Calculated properties

orthorhombic CdCu₂GeS₂Te₂ in Ama2, +2.4% biaxial strain in the (100) plane, other dimensions held / WC / density of states within about 0.4 eV of the Fermi level 0.184 states/eV per atom
NiAs-type AlAs in P63/mmc / AM05 / lowest optical phonon at the zone centre (negative if imaginary) 159.8 cm⁻¹
trigonal BaCa₂P₂ in P-3m1 / r2SCAN+rVV10 / rms displacement along one axis at 298 K (Ba) 0.107 Å / rms displacement along one axis at 298 K (Ca) 0.104 Å / rms displacement along one axis at 298 K (P) 0.101 Å
tetragonal Fe₂VZn in P4/mmm / r²SCAN / net moment 0.0 μB per atom
orthorhombic Co₄LaY₃ in Imm2 / MACE-MPA-0 (machine-learned potential) / bulk modulus 81 GPa
CrRu2Ir5 in Fmm2 / r²SCAN / quadrupole coupling size (Ru) 8.39 MHz
orthorhombic GaS₆Y₃ in Cmc2₁, gallium vacancy defect / r2SCAN with HSE06 band edges / transition level above valence band (+3/+1) 0.46 eV / transition level below conduction band (+3/+1) 2.64 eV / transition level above valence band (+1/-1) 1.28 eV / transition level below conduction band (+1/-1) 1.82 eV / transition level above valence band (-1/-3) 1.54 eV / transition level below conduction band (-1/-3) 1.55 eV
tetragonal Al₃La₂Pd₄Si in P-4m2, +2.4% biaxial strain in the (100) plane / r²SCAN / volume 20 Å³ per atom
triclinic F₁₂KrNb₂ in P-1 / r2SCAN+rVV10 / energy of formation -2.7 eV per atom
NbO2Cl in Pnma / r2SCAN+rVV10 / hole density of states mass 7.2 m_e / effective density of valence states at 300 K 4.8e+20 per cm³ / distance to the next valence band 0.00 eV
cubic Ag₂F₆GaLi in Fm-3m / SevenNet-0 (machine-learned potential) / energy of formation -2.0 eV per atom
scheelite-type calcium tungsten oxide, on the r2SCAN structure / G0W0 from r2SCAN / calculated band gap 6.6 eV
elpasolite F₆FeK₂Na / HSE / sizes of the largest moments within atomic spheres (Fe) 4.12 μB
orthorhombic AsTe₃ in Cmmm / r2SCAN+rVV10 / interband ε2 (0.5 eV) 127 / interband ε2 (0.75 eV) 80 / interband ε2 (1 eV) 30 / interband ε2 (1.25 eV) 14 / interband ε2 (1.5 eV) 8.3 / interband ε2 (2 eV) 3.9
tetragonal ordered Mg₀.₄Cd₀.₂Zn₀.₄O in I-4m2 / GGA-PBEsol (remark: doubtful) / mean electronic relative permittivity 4.428 / long-wavelength refractive index (mean over directions) 2.104
MgHg in Pm-3m / r²SCAN / absorption of a small sphere in water (400 to 700 nm) 15 μm²/μm³ / absorption of a small sphere in water (700 to 1350 nm) 0.59 μm²/μm³
trigonal Co₆RhRu₃ in P3m1, +3% uniaxial strain along [1-100] / HSE / spin polarisation near the Fermi level -11.41 % / largest spin moment on one atom 2.221 μB
Sc2Ni4ZnGa3 in P-4m2 / r²SCAN / states at the Fermi level per eV per atom of its element (Sc 3d) 0.65 / states at the Fermi level per eV per atom of its element (Ni 3d) 0.37 / states at the Fermi level per eV per atom of its element (Zn 3d) 0.013 / states at the Fermi level per eV per atom of its element (Ga 4s) 0.041 / states at the Fermi level per eV per atom of its element (Ga 4p) 0.36
Rb4SiS4 in P42/nmc / r2SCAN+rVV10 / distance to the next valence band 0.00 eV
KUSiO5 in C2/c / r2SCAN+U / sizes of spin moments (with spin-orbit coupling, U) 0.82 μB
trigonal BiCl₆MgRb in P312, neutral hydrogen interstitial, 27-atom cell / M08-SO / calculated gap between filled and empty levels 4.116 eV / net spin moment of the cell 1 μB / largest spin moment on one atom 0.500 μB
InTe in R-3m / r2SCAN+rVV10 and r2SCAN / electron Frohlich coupling 0.321 / electron polaron binding 6.5 meV / electron polaron mass 0.27 m_e / hole Frohlich coupling 0.385 / hole polaron binding 7.9 meV / hole polaron mass 0.21 m_e
CrV2Te2Se4 in Pc / r2SCAN+rVV10 / log moment slope with log volume 0.59
GaGeBr in Cmcm / HSE / calculated least direct gap 0.93 eV / calculated band gap with spin-orbit coupling 0.93 eV